DFT results

VZr8 (I4/mmm, tetragonal), +3% biaxial strain in the (001) plane by r2SCAN => relative change in the (001) interplanar spacing -3.023 %